According to GGA-PBEsol, VSeTe (space group C2/m) (remark: without LO-TO splitting) has an ω_max(Γ) of 329 cm-1.

At the LDA level, GaBiO4 (space group Cmmm) (+4.5% shear strain between [100] and [001]) (remark: without LO-TO splitting) shows an ω_max(Γ) of 684 cm-1.